We ran derived from the RPA on the spins' coupling (on r2SCAN+U's orbitals) on La₂Co₂O₃Te₂ [I4/mmm, tetragonal] and found that its RPA energy of the ferromagnetic state relative to the most stable antiparallel order is 28 meV per magnetic atom.

We ran derived from the RPA on the spins' coupling (on r2SCAN+U's orbitals) on Cu2OF2 [Fddd] and found that its RPA energy of the ferromagnetic state relative to the most stable antiparallel order is 5.8 meV per magnetic atom.